Computed values

Crystal	Symmetry	Functional	Remark	Result
Cd2 O4 Rb3	C2/m	DFT-HSE06	-	max. abs. magnetic moment per O atom (within atomic spheres) 0.44 μB
Al3 Eu1 Ga1	I4mm	DFT-r2SCAN	-	unscreened Drude ħω_p 3.66 eV; minimum unscreened plasma energy over polarizations 2.86 eV; lowest plasmon energy 13.61 eV; absorptance averaged over the solar spectrum in the opaque limit 41 %; visible light transmittance of a 10 nm film 16 %; spectral width of the indefinite-permittivity range 0.00 eV
Co1 Te1 Y4	Pnma	DFT-r2SCAN	metallic, and in good metals electrons carry most of the heat	Pugh ratio (K/G) 1.85; compressional wave velocity 4.06 km s⁻¹; transverse speed of sound 2.27 km s⁻¹; average elastic wave velocity v_m 2.53 km s⁻¹; Debye temp. 253 K; amorphous limit of the lattice thermal conductivity 0.54 W/mK
YScCoRu	F-43m	DFT-r2SCAN	-	largest spin magnetic moment in an atom-centered sphere 1.45 μB
spinel ZnIn2O4	Fd-3m	Boltzmann equation in the hybrid HSE06	-	off-diagonal share of the lattice thermal conductivity at 300 K in an HSE06 BTE calculation 2.57 %; HSE06 Boltzmann-transport lattice thermal conductivity anisotropy (highest/lowest direction) at 300 K 1.00; min. principal κ_L (300 K, BTE, HSE06) 17.09 W/mK; average fractional linewidth Γ/ω at T = 300 K from the HSE06 phonon BTE 1.61 %; HSE06 lattice thermal conductivity κ_lat at 300 K, averaged over x, y and z 17.1 W/mK
In7 Ni4 Y3	C2/m	DFT-r2SCAN	-	Y-4d N(E_F) per eV per Y atom 0.62; Ni-3d N(E_F) per eV per Ni atom 0.45; In-5s N(E_F) per eV per In atom 0.038; In-5p N(E_F) per eV per In atom 0.33
La1 Sn1 Ti2	Cmcm	DFT-r2SCAN	-	N(E_F) 0.50 per eV per atom
Cl18 Lu1 Nb6 Tl1	R3	DFT-r2SCAN	-	electron occupation of the 6s subshell per thallium atom 2.0; mean energy of the filled thallium 6s states measured from the valence band edge -5.33 eV; electron occupation of the 6p subshell per thallium atom 0.6; electron occupation of the 5d subshell per lutetium atom 1.7; electron occupation of the 4f subshell per lutetium atom 14; mean energy of the filled lutetium 4f states measured from the valence band edge -5.28 eV